Calculated properties

formula  space group  system  theory  remark  result
Al$_{3}$Ni$_{2}$Pt  Pmmm, no. 47  In$_\text{Al}$ defect (next to 6 Al, 6 Ni and 2 Pt), 1/12 substitution  PBEsol  -  DOS within ~0.4 eV of E$_{F}$ 0.414 states/eV per atom
SnSc$_{2}$O$_{2}$  I4/mmm, no. 139  -  optPBE-vdW  -  DOS within ~0.4 eV of E$_{F}$ 0.182 states/eV per atom
CaZnCdGaAl  C2  -  LDA  -  DOS within ~0.4 eV of E$_{F}$ 0.331 states/eV per atom
Ga$_{4}$AgCu$_{3}$Pt$_{8}$  Immm, no. 71  under an applied pressure of 2.5 GPa  r2SCAN  -  DOS within ~0.4 eV of E$_{F}$ 0.246 states/eV per atom
WNb$_{2}$S$_{4}$Se$_{2}$  -  2D slab  r2SCAN  -  DOS within ~0.4 eV of E$_{F}$ 0.604 states/eV per atom
anti-ThCr2Si2-type BiLa$_{2}$O$_{2}$  -  Cd$_\text{Bi}$ defect, 1/5 substitution  HSE06  -  DOS within ~0.4 eV of E$_{F}$ 0.189 states/eV per atom
IrMgSrO$_{6}$  P312, no. 149  Mg$_\text{i}^{0}$ defect, 27 atoms/cell  PBEsol  -  DOS within ~0.4 eV of E$_{F}$ 0.592 states/eV per atom
PdTa$_{2}$Sb$_{3}$  P$\bar{4}$m2, no. 115  -  r²SCAN+SOC  -  DOS within ~0.4 eV of E$_{F}$ 0.557 states/eV per atom
Hf3TaS2Se6  P2/m  -  BEEF-vdW  -  DOS within ~0.4 eV of E$_{F}$ 0.301 states/eV per atom
Heusler SnCo$_{2}$Mn  -  Cd$_\text{Sn}$ defect, 12.5% Cd substitution  PBEsol  doubtful  DOS within ~0.4 eV of E$_{F}$ 0.545 states/eV per atom; spin polarization P close to the Fermi level 41.25 %
W$_{5}$GeSi$_{9}$  I4mm, no. 107  Nb$_\text{W}$ defect (site 1 of 5), 5% Nb substitution  TM  -  DOS within ~0.4 eV of E$_{F}$ 0.159 states/eV per atom
Ni$_{2}$UB$_{2}$C  I4/mmm, no. 139  -  optB86b-vdW  -  DOS within ~0.4 eV of E$_{F}$ 1.029 states/eV per atom; highest spin moment of any atom 1.156 μB